AlNi₂ (I4/mmm) (on the lattice of Pt2Al) was studied in r2SCAN, where its product of resistivity and electron mean free path in the ab plane equals 9.685 10⁻¹⁶ Ω m² and its product of resistivity and electron mean free path along the c direction equals 9.149 10⁻¹⁶ Ω m².

Within r2SCAN, Ag₂GaZn (I4̄m2) is found to have a product of resistivity and electron mean free path in the ab plane of 9.824 10⁻¹⁶ Ω m².

ScY₂Zn₃ (P4/mmm) was studied in PBEsol, where its product of resistivity and electron mean free path in the ab plane equals 11.08 10⁻¹⁶ Ω m², its product of resistivity and electron mean free path along the c direction equals 15.36 10⁻¹⁶ Ω m², its isotropic Poisson ratio (VRH) equals 0.280, its vL (polycrystal) equals 4.625 km s⁻¹, its transverse elastic wave velocity in the polycrystal equals 2.558 km s⁻¹ and its Debye temperature ΘD from the average sound velocity equals 310.0 K.

La2AsTe (R-3m) was studied in SG4, where its product of resistivity and electron mean free path in the ab plane equals 19.79 10⁻¹⁶ Ω m² and its product of resistivity and electron mean free path along the c direction equals 27.61 10⁻¹⁶ Ω m².

Within PBEsol, hcp elemental gallium is found to have a product of resistivity and electron mean free path in the ab plane of 5.202 10⁻¹⁶ Ω m² and a product of resistivity and electron mean free path along the c direction of 5.136 10⁻¹⁶ Ω m².